At the DFT-PBEsol level, rhombohedral AuVCGe (space group R3m) shows a unit cell volume (hexagonal axes, Z = 3) of 197.5 Å³.
According to MACE-MPA-0 (machine-learned potential), hexagonal TaNb3C4 (space group P-6m2) has a volume of the conventional unit cell (8 atoms) of 105.2 Å³.
At the AM05 level, RuPt (space group Pm-3m) shows a conventional cell volume (Z = 1) of 28.72 Å³.
At the PET-OMAD-S (machine-learned potential) level, tetragonal Sn3GeTe4 (space group P4/mmm) shows a conventional cell volume of 237.2 Å³, a number of formula units Z of 1 and a volume per atom of 29.65 Å³.
According to SevenNet-0 (machine-learned potential), WMo (space group Cmmm) has a cell volume of 64.47 Å³, a number of formula units Z of 2 and a volume per atom of 16.12 Å³.
At the r2SCAN+U level, monoclinic NiFe5O8 (space group C2/m) shows a cell volume V of 296.2 Å³, a number of formula units Z of 2 and a volume per atom of 10.58 Å³.
According to DFT (r2SCAN), L12 ZrIr3 has a unit-cell volume of 61.84 Å³ and a number of atoms in the cell of 4.
At the DFT (r2SCAN) level, tetragonal NaPd2Sb2 (space group I4/mmm) shows a cell volume of 230.7 Å³, a number of formula units Z of 2 and a volume per atom of 23.07 Å³.
At the PET-OMat-S (machine-learned potential) level, monoclinic AgHg2InSeS3 (space group Cm) shows a conventional cell volume (16 atoms) of 432.3 Å³ and a volume per atom of 27.02 Å³.
At the SevenNet-0 (machine-learned potential) level, tetragonal Co3Ge2 (space group P4/mmm) shows a cell volume of 120.2 Å³, a number of atoms in the cell of 10 and a volume per atom of 12.02 Å³.
According to DFT (r2SCAN), monoclinic HfZr2Pt4Bi4 (space group C2) has a unit-cell volume of 540.7 Å³ and a number of atoms in the cell of 22.
According to hybrid DFT (HSE06), tetragonal Sc3RuLiAg (space group I4/mmm) has a unit cell volume (24 atoms) of 455.6 Å³ and a volume per atom of 18.99 Å³.